Simulation summary

- chalcopyrite CuBSe2, nitrogen-on-selenium substitution, at the chemical potential limit most favorable to the defect: r2SCAN with HSE06 band edges formation energy with the Fermi level at midgap 2.06 eV
- C12H12CdCl2N2O2 (P-1), sulfur-on-oxygen substitution, in equilibrium with the host's decomposition products: r2SCAN+rVV10 with HSE06 band edges formation energy with the Fermi level at midgap 0.93 eV